Mg2Pb2S3Se (No. 35) was studied in MACE-MPA-0 (machine-learned potential), where its wavenumber of the lowest-lying optical phonon at the Brillouin zone centre (negative if imaginary) equals 36.16 cm-1.
Within r2SCAN+rVV10, Ga and Ge on each other's sites in Ba2GaGeN (No. 11) (charge: 0) is found to have an antisite pair formation energy (nearby sites) of 0.67 eV.
Within GGA-PBEsol, Fe2PdPt (No. 123) is found to have a DOS near E_F (about ±0.2 eV) of 0.659 states/eV per atom, an average Fermi velocity of 4.573 10⁵ m/s, a spin polarization ratio near the Fermi energy of -41.88 %, a G_H of 99.02 GPa, an E_Hill of 257.5 GPa and an elastic constant C11 of 288.2 GPa.
Ga2PtTe7V2 (No. 156) was studied in r2SCAN+D4, where its formation energy from the elements equals -0.48 eV atom⁻¹.
C4CuGaN4 (No. 215) was studied in GGA-PBEsol, where its wavenumber of the lowest-lying optical phonon at the Brillouin zone centre (negative if imaginary) equals 71.03 cm-1, its ⟨ε_∞⟩ equals 2.904, its n_∞ (orientational average) equals 1.704 and its birefringence (n_e − n_o) equals 0.000.
Within r²SCAN, CuMnNi3 (No. 5) is found to have a plasma energy of 4.86 eV, a r.m.s. Fermi speed of 3.45 ×10⁵ m/s, a ρλ of 11.5 ×10⁻¹⁶ Ω m², a ħω_p,min of 4.50 eV, a maximum Drude plasma frequency of 5.04 eV and a ρ × λ (best axis) of 10.4 ×10⁻¹⁶ Ω m².
Within r²SCAN, FLu3O12Se4 (No. 173) is found to have a pressure derivative of the band gap of 14.9 meV/GPa, a calculated volume deformation potential of the band gap a_V of -0.77 eV, a calculated slope of the minimum direct gap vs. ln(V/V_0) of -0.77 eV and a B of 51.7 GPa.
Within r2SCAN+rVV10 with HSE06 band edges, P-43m Cu3VSe4(110) on P21/c LaTaO4(100) is found to have a valence band offset E_v(Cu3VSe4) − E_v(LaTaO4) of 2.48 eV and a conduction band offset E_c(Cu3VSe4) − E_c(LaTaO4) of -0.82 eV.
Within HSE06 + spin-orbit coupling, electrons in BaPdF4 (I4/mcm) is found to have a S (900 K, doping 1e+18 cm⁻³) of -768 μV K⁻¹, a S (900 K, doping 1e+19 cm⁻³) of -569 μV K⁻¹, a S (900 K, doping 1e+20 cm⁻³) of -371 μV K⁻¹ and a S (900 K, doping 1e+21 cm⁻³) of -177 μV K⁻¹.
CaMg5P4 (P-3m1) was studied in HSE, where its calculated minimum direct band gap equals 2.79 eV and its calculated SOC-corrected band gap equals 1.97 eV.
Within r2SCAN+rVV10 with HSE06 band edges, a cubic CoAl(111)/trigonal SrMg2Bi2(0001) stack (remark: this method failed a lab check: a barrier's change between two metals on one substrate) is found to have an n-type Schottky barrier height of 0.26 eV.
Within r²SCAN, Ag4P10Pb (No. 160) is found to have an E above hull of 0.0 meV/atom, an atomization energy per atom of 3.28 eV atom⁻¹, a density of 4.95 g/cm³ and a formation energy E_f calculated with spin–orbit coupling (SOC) of -0.064 eV atom⁻¹.